KLiO (potassium lithium oxide) (No. 129) by r2SCAN -> magnetic moment 0.00 μB/formula unit